Within r2SCAN, trigonal Mn₇Al₁₉ [P3̄m1] is found to have a shear elastic modulus of 71 GPa and a tensile modulus of 172 GPa.
Within r2SCAN, trigonal Ru₂IrO₆ [P321] is found to have a shear elastic modulus of 87.4 GPa, a tensile modulus of 235 GPa, a Poisson's ratio ν of 0.34, a ρ of 8.69 g/cm³, a K of 241 GPa and a universal elastic anisotropy (AU) of 1.6.
Within r2SCAN, hexagonal SrRh₃Zn₂ [P6/mmm] is found to have a shear elastic modulus of 53.6 GPa, a tensile modulus of 141 GPa, a Poisson's ratio ν of 0.32, a ρ of 8.39 g/cm³, a K of 127 GPa and a universal elastic anisotropy (AU) of 0.16.
monoclinic TcPd₅ [C2/m] was studied in r2SCAN, where its shear elastic modulus equals 68 GPa and its tensile modulus equals 183 GPa.
Within r2SCAN, BaPd2Si2 [I4/mmm] is found to have a shear elastic modulus of 28 GPa and a tensile modulus of 73 GPa.
Within r2SCAN, monoclinic Zr(AsO₄)F [C2/m] is found to have a shear elastic modulus of 54.2 GPa, a tensile modulus of 142 GPa, a Poisson's ratio ν of 0.31, a ρ of 4.55 g/cm³, a K of 118 GPa and a universal elastic anisotropy (AU) of 1.5.
orthorhombic Sc₂Si₃ [Fdd2] was studied in r2SCAN, where its shear elastic modulus equals 55.2 GPa, its tensile modulus equals 142 GPa, its Poisson's ratio ν equals 0.28, its ρ equals 3.50 g/cm³, its K equals 108 GPa and its universal elastic anisotropy (AU) equals 0.14.
Ca4PdZn [P4/mmm] was studied in r2SCAN, where its shear elastic modulus equals 16.8 GPa, its tensile modulus equals 42.4 GPa, its Poisson's ratio ν equals 0.26, its ρ equals 3.15 g/cm³, its K equals 29.0 GPa and its universal elastic anisotropy (AU) equals 0.24.
Within r2SCAN, tetragonal SrPtGa₆ [P4/mmm] is found to have a shear elastic modulus of 32.9 GPa, a tensile modulus of 86.6 GPa, a Poisson's ratio ν of 0.32, a ρ of 7.50 g/cm³, a K of 77.9 GPa and a universal elastic anisotropy (AU) of 0.13.
trigonal UV₂O₆ [P3̄1m] was studied in r2SCAN+U, where its shear elastic modulus equals 77.3 GPa, its tensile modulus equals 207 GPa, its Poisson's ratio ν equals 0.34, its ρ equals 7.04 g/cm³, its K equals 213 GPa and its universal elastic anisotropy (AU) equals 0.35.
Within r2SCAN, rhombohedral Ti₃Ta₃Pt₂ [R32] is found to have a shear elastic modulus of 109 GPa, a tensile modulus of 279 GPa, a Poisson's ratio ν of 0.28, a ρ of 13.6 g/cm³, a K of 209 GPa and a universal elastic anisotropy (AU) of 0.26.
orthorhombic Na₄VO₄(OH) [Pnma] was studied in r2SCAN, where its shear elastic modulus equals 28.2 GPa, its tensile modulus equals 71.3 GPa, its Poisson's ratio ν equals 0.27, its ρ equals 2.73 g/cm³, its K equals 50.4 GPa and its universal elastic anisotropy (AU) equals 0.14.
tetragonal Ba₂CuAu₄Ge₃ [P4̄m2] was studied in r2SCAN, where its shear elastic modulus equals 27.8 GPa, its tensile modulus equals 74.2 GPa, its Poisson's ratio ν equals 0.34, its ρ equals 10 g/cm³, its K equals 75.3 GPa and its universal elastic anisotropy (AU) equals 0.70.
Tb2Ti2O5S2 [I4/mmm] was studied in r2SCAN+rVV10, where its shear elastic modulus equals 69 GPa and its tensile modulus equals 180 GPa.
cubic Zr₆Zn₂₃C [Fm3̄m] was studied in r2SCAN, where its shear elastic modulus equals 57.4 GPa, its tensile modulus equals 148 GPa, its Poisson's ratio ν equals 0.29, its ρ equals 7.63 g/cm³, its K equals 117 GPa and its universal elastic anisotropy (AU) equals 0.88.
HfZrTiIn [P4/nmm] was studied in r2SCAN, where its shear elastic modulus equals 55.1 GPa, its tensile modulus equals 139 GPa, its Poisson's ratio ν equals 0.26, its ρ equals 8.58 g/cm³, its K equals 95.6 GPa and its universal elastic anisotropy (AU) equals 1.0.
Within r2SCAN, hexagonal ScCoGe [P6̄2m] is found to have a shear elastic modulus of 75 GPa and a tensile modulus of 185 GPa.
triclinic Mo₂AlGe₃ [P1] was studied in r2SCAN, where its shear elastic modulus equals 130 GPa and its tensile modulus equals 313 GPa.
hexagonal MgNi₃Si₂ [P6/mmm] was studied in r2SCAN, where its shear elastic modulus equals 82.7 GPa, its tensile modulus equals 212 GPa, its Poisson's ratio ν equals 0.28, its ρ equals 5.56 g/cm³, its K equals 155 GPa and its universal elastic anisotropy (AU) equals 0.17.
Within r2SCAN, rhombohedral ordered ZnSe₀.₈S₀.₂ [R3m] is found to have a shear elastic modulus of 31.0 GPa, a tensile modulus of 80.7 GPa, a Poisson's ratio ν of 0.30, a ρ of 5.08 g/cm³, a K of 67.5 GPa and a universal elastic anisotropy (AU) of 0.83.
trigonal AgSb₄Te₇ [P3̄m1] was studied in r2SCAN+rVV10, where its shear elastic modulus equals 15.2 GPa, its tensile modulus equals 39.5 GPa, its Poisson's ratio ν equals 0.30, its ρ equals 6.61 g/cm³, its K equals 31.6 GPa and its universal elastic anisotropy (AU) equals 0.71.
Within r2SCAN, Al [R-3m] is found to have a shear elastic modulus of 34.2 GPa, a tensile modulus of 91.2 GPa, a Poisson's ratio ν of 0.33, a ρ of 2.80 g/cm³, a K of 90.1 GPa and a universal elastic anisotropy (AU) of 0.35. In experiments on Al (A1 (fcc), Fm-3m), the shear modulus is 27.2 GPa (polycrystal). In experiments on Al (Fm-3m), the Poisson's ratio is 0.33 (cast) and the bulk modulus is 75 GPa (adiabatic). In experiments on Al (face-centered cubic, Fm-3m), the Young's modulus is 71 GPa. In experiments on Al (phase not stated), the density is 2.7 g/cm³ (293 K, cubic).
Ru5Al4Si [P4/mmm] was studied in r2SCAN, where its shear elastic modulus equals 123 GPa, its tensile modulus equals 314 GPa, its Poisson's ratio ν equals 0.28, its ρ equals 8.17 g/cm³, its K equals 233 GPa and its universal elastic anisotropy (AU) equals 0.03.
rhombohedral NiHfF₆ [R3̄] was studied in r2SCAN+U, where its shear elastic modulus equals 26.6 GPa, its tensile modulus equals 50.2 GPa, its Poisson's ratio ν equals -0.06, its ρ equals 5.15 g/cm³, its K equals 10.0 GPa and its universal elastic anisotropy (AU) equals 4.6.